Within r2SCAN, YCuMgO$_{3}$ [R3m] is found to have a total magnetic moment per formula unit of 0.00 μB.